Simulation summary

* ordered Mg0.5Cd0.5Te (space group Pmc21), neutral Cd vacancy defect, Cd-rich conditions: r2SCAN+rVV10 change in total magnetic moment 0.0 Bohr magnetons
* OsSbSe (space group P21/c), neutral Se vacancy defect, Se-rich conditions: DFT-r2SCAN change in total magnetic moment 0.0 Bohr magnetons
* TiF3 (space group C2/c), neutral F vacancy defect, at (0.2, 0.05, 0.24), Wyckoff 8f, μ_F at the F-rich limit: r2SCAN+U change in total magnetic moment 1 Bohr magnetons
* Sr2GeO4 (space group P21/c), neutral Ge vacancy, Ge-rich: DFT-r2SCAN change in total magnetic moment 0.0 Bohr magnetons